DFT results

crystal, space group, method, remark, result
rhombohedral Sc3Fe7B2, "R-3m, no. 166", r²SCAN, -, "volume of the unit cell (hexagonal axes, 36 atoms) 457.2 Å³"
monoclinic Hf2SnGeO8, "C2/m, no. 12", GGA-PBE, -, conventional cell volume 265.9 Å³; number of formula units Z 2
monoclinic Hg, "C2/m, no. 12", GGA-PBE, doubtful, volume of the unit cell (6 atoms) 182.1 Å³
fcc Ti, -, EAM (force field), -, volume of the unit cell (4 atoms) 71.71 Å³